DFT results

compound; space group; system; functional; result
Mg7CdIn8Se16S4; P3m1; -; HSE06+D3; "calculated electronic band gap Eg with SOC included 1.55 eV; crystallographic density Dx 4.99 g/cm³; energy above the convex hull of competing phases 49 meV per atom"
Zn0.375Mg0.625GeP2; I-42d; random alloy; HSE06; "calculated electronic band gap Eg with SOC included 2.08 eV; calculated smallest direct gap 2.09 eV; calculated Eg bowing factor -0.02 eV"
CaRh6SbAs3; P-6m2, no. 187; -; r²SCAN; calculated electronic band gap Eg with SOC included 0.00 eV
Sr2Rh3PdBi4; P-4m2, no. 115; -; r²SCAN+rVV10; calculated electronic band gap Eg with SOC included 0.00 eV
In12Sn3Sb; P4/mmm; -; r²SCAN; calculated electronic band gap Eg with SOC included 0.00 eV
CuIn0.875Al0.125S2; I-42d, no. 122; configurationally random alloy; HSE06; "calculated electronic band gap Eg with SOC included 1.36 eV; calculated Eg bowing factor 0.61 eV"
Ca17AuMo5ReO36; P1, no. 1; -; HSE06; calculated electronic band gap Eg with SOC included 2.00 eV
ZrCo2Pt; P4/mmm, no. 123; -; r²SCAN; calculated electronic band gap Eg with SOC included 0.00 eV
GeTa3S6; P6_3/mcm, no. 193; -; HSE06; calculated electronic band gap Eg with SOC included 0.00 eV
TaRhTe4; Pmn21; -; r²SCAN+rVV10; calculated electronic band gap Eg with SOC included 0.00 eV
YAuTe2; Amm2, no. 38; -; HSE06; calculated electronic band gap Eg with SOC included 0.00 eV
PbH2; P4/nmm, no. 129; -; r²SCAN+rVV10; calculated electronic band gap Eg with SOC included 0.00 eV
Ca2Au2Ga3; C2/m; -; r²SCAN; calculated electronic band gap Eg with SOC included 0.00 eV
Ba5Sr2Au4; C2/m, no. 12; -; r²SCAN; calculated electronic band gap Eg with SOC included 0.00 eV
Mg2Au5Al; Pbam, no. 55; -; r²SCAN; calculated electronic band gap Eg with SOC included 0.00 eV
CoPdSb; P4/nmm, no. 129; -; r²SCAN; calculated electronic band gap Eg with SOC included 0.00 eV
Li6Eu5Sn9; Cmcm; -; r²SCAN; calculated electronic band gap Eg with SOC included 0.00 eV
ordered Hf0.5Zr0.5Ir3; P4/mmm, no. 123; -; r²SCAN; calculated electronic band gap Eg with SOC included 0.00 eV
BaNiPdSb2; I-4m2, no. 119; -; r²SCAN; calculated electronic band gap Eg with SOC included 0.00 eV
ordered HgSe0.5S0.5; P-4m2, no. 115; -; HSE06; calculated electronic band gap Eg with SOC included 0.00 eV
ZnSi0.125Sn0.875As2; I-42d, no. 122; configurationally random alloy; HSE06; calculated electronic band gap Eg with SOC included 0.81 eV
Zr3PtAu2Al3; P-62m, no. 189; -; r²SCAN; calculated electronic band gap Eg with SOC included 0.00 eV
Ba2RhSn; R3m, no. 160; -; r²SCAN+rVV10; calculated electronic band gap Eg with SOC included 0.00 eV
Te0.875Se0.125O3; R-3c; random alloy; HSE06; "calculated electronic band gap Eg with SOC included 2.70 eV; calculated smallest direct gap 2.74 eV; calculated Eg bowing factor 1.48 eV"
ScPt2In2; Pmmn, no. 59; -; r²SCAN; calculated electronic band gap Eg with SOC included 0.00 eV
Mn2Pd4Pt3; C2/m, no. 12; -; r²SCAN; calculated electronic band gap Eg with SOC included 0.00 eV
La3Pt2Ga9; Immm; -; r²SCAN; calculated electronic band gap Eg with SOC included 0.00 eV
Ta4NbV; C2/m; -; r²SCAN; calculated electronic band gap Eg with SOC included 0.00 eV
Eu3Cu8Sn4; P6_3mc, no. 186; -; r²SCAN; calculated electronic band gap Eg with SOC included 0.00 eV
Ag2CuNpO6; C2/m, no. 12; -; r²SCAN+U; calculated electronic band gap Eg with SOC included 0.00 eV
PbHfS3; Pnma, no. 62; temperature: 300, carriers: holes, doping: 19; r²SCAN's bands with HSE06+D3's correction to the gap (with spin-orbit coupling); calculated electronic band gap Eg with SOC included 1.68 eV
Li4Y3BiS8; R-3m; -; HSE06; calculated electronic band gap Eg with SOC included 2.47 eV